Computed values

LaNi8P2 in C2/m | DFT-r2SCAN | reflectance (450 nm) 52 % | reflectance (550 nm) 56 % | reflectance (633 nm) 59 % | reflectance (650 nm) 60 %
La2MgPd3Sn4 in P-4m2 | DFT-r2SCAN | reflectance (450 nm) 43 % | reflectance (550 nm) 48 % | reflectance (633 nm) 52 % | reflectance (650 nm) 52 %
BaPd in P6_3/mmc | DFT-r2SCAN | reflectance (450 nm) 35 % | reflectance (550 nm) 40 % | reflectance (633 nm) 43 % | reflectance (650 nm) 43 %
UNi2Si2 in I4/mmm | DFT-r2SCAN | reflectance (450 nm) 37 % | reflectance (550 nm) 48 % | reflectance (633 nm) 52 % | reflectance (650 nm) 53 %
La2Ir4InAs3 in P-4m2 | DFT-r2SCAN | reflectance (450 nm) 46 % | reflectance (550 nm) 45 % | reflectance (633 nm) 47 % | reflectance (650 nm) 47 %
Fe2CoGe in P4/mmm | DFT-r2SCAN | reflectance (450 nm) 51 % | reflectance (550 nm) 57 % | reflectance (633 nm) 59 % | reflectance (650 nm) 61 %
LaAgIn2 in Cmcm | DFT-r2SCAN | reflectance (450 nm) 52 % | reflectance (550 nm) 58 % | reflectance (633 nm) 60 % | reflectance (650 nm) 60 %
ScZrRuAg in P4mm | DFT-r2SCAN | reflectance (450 nm) 45 % | reflectance (550 nm) 47 % | reflectance (633 nm) 49 % | reflectance (650 nm) 50 %
RhCuGa4 in I4_1/amd | DFT-r2SCAN | reflectance (450 nm) 56 % | reflectance (550 nm) 56 % | reflectance (633 nm) 70 % | reflectance (650 nm) 73 %
Pd2Pt4Au in C2/m | DFT-r2SCAN | reflectance (450 nm) 69 % | reflectance (550 nm) 74 % | reflectance (633 nm) 77 % | reflectance (650 nm) 77 %
CuZnGa3 in C2/m | DFT-r2SCAN | reflectance (450 nm) 80 % | reflectance (550 nm) 78 % | reflectance (633 nm) 79 % | reflectance (650 nm) 79 %
ScZrPdCu in F-43m | DFT-r2SCAN | reflectance (450 nm) 31 % | reflectance (550 nm) 40 % | reflectance (633 nm) 53 % | reflectance (650 nm) 56 %
NbCrB2 in Amm2 | DFT-r2SCAN | reflectance (450 nm) 48 % | reflectance (550 nm) 50 % | reflectance (633 nm) 52 % | reflectance (650 nm) 51 %
Mg2RhIn in P4/mmm | DFT-r2SCAN | reflectance (450 nm) 56 % | reflectance (550 nm) 67 % | reflectance (633 nm) 71 % | reflectance (650 nm) 71 %
Ru3Ga2Al in Cmmm | DFT-r2SCAN | reflectance (450 nm) 42 % | reflectance (550 nm) 26 % | reflectance (633 nm) 40 % | reflectance (650 nm) 50 %
Ca6Ge2ON in Fm-3m | DFT-r2SCAN | reflectance (450 nm) 31 % | reflectance (550 nm) 27 % | reflectance (633 nm) 22 % | reflectance (650 nm) 21 %
Au4In3Ge in Pmm2 | DFT-r2SCAN | reflectance (450 nm) 77 % | reflectance (550 nm) 78 % | reflectance (633 nm) 79 % | reflectance (650 nm) 79 %
HfPd7As2 in I4/mmm | DFT-r2SCAN | reflectance (450 nm) 57 % | reflectance (550 nm) 54 % | reflectance (633 nm) 57 % | reflectance (650 nm) 57 %
AgAuAl in Cmcm | DFT-r2SCAN | reflectance (450 nm) 67 % | reflectance (550 nm) 67 % | reflectance (633 nm) 67 % | reflectance (650 nm) 67 %
SrAgAs in P-62m | DFT-r2SCAN | reflectance (450 nm) 46 % | reflectance (550 nm) 38 % | reflectance (633 nm) 35 % | reflectance (650 nm) 35 %
Y2ScAg3 in P4/mmm | DFT-r2SCAN | reflectance (450 nm) 35 % | reflectance (550 nm) 38 % | reflectance (633 nm) 49 % | reflectance (650 nm) 52 %
Ca2Au3 in Immm | DFT-r2SCAN | reflectance (450 nm) 46 % | reflectance (550 nm) 57 % | reflectance (633 nm) 64 % | reflectance (650 nm) 63 %
La3Pt7Au2 in R-3m | DFT-r2SCAN | reflectance (450 nm) 52 % | reflectance (550 nm) 58 % | reflectance (633 nm) 58 % | reflectance (650 nm) 58 %
LiSrPdAs2 in I-4m2 | DFT-r2SCAN | reflectance (450 nm) 40 % | reflectance (550 nm) 37 % | reflectance (633 nm) 34 % | reflectance (650 nm) 35 %
TaAgAl2 in P4/mmm | DFT-r2SCAN | reflectance (450 nm) 46 % | reflectance (550 nm) 45 % | reflectance (633 nm) 43 % | reflectance (650 nm) 44 %
Mg4Ir2In5 in P2/m | DFT-r2SCAN | reflectance (450 nm) 65 % | reflectance (550 nm) 71 % | reflectance (633 nm) 72 % | reflectance (650 nm) 72 %
FeB-type HfSi in Pnma | DFT-r2SCAN | reflectance (450 nm) 43 % | reflectance (550 nm) 49 % | reflectance (633 nm) 53 % | reflectance (650 nm) 54 %
NiHg4 in Im-3m | DFT-r2SCAN | reflectance (450 nm) 57 % | reflectance (550 nm) 55 % | reflectance (633 nm) 61 % | reflectance (650 nm) 61 %
La2RhAg2 in C2/m | DFT-r2SCAN | reflectance (450 nm) 49 % | reflectance (550 nm) 47 % | reflectance (633 nm) 50 % | reflectance (650 nm) 51 %
LaRhIrSnP in P4/nmm | DFT-r2SCAN | reflectance (450 nm) 44 % | reflectance (550 nm) 43 % | reflectance (633 nm) 48 % | reflectance (650 nm) 49 %
ZnGa3Al3 in P6_3/m | DFT-r2SCAN | reflectance (450 nm) 96 % | reflectance (550 nm) 96 % | reflectance (633 nm) 96 % | reflectance (650 nm) 96 %
Zr2NbPt in P4/mmm | DFT-r2SCAN | reflectance (450 nm) 55 % | reflectance (550 nm) 62 % | reflectance (633 nm) 63 % | reflectance (650 nm) 63 %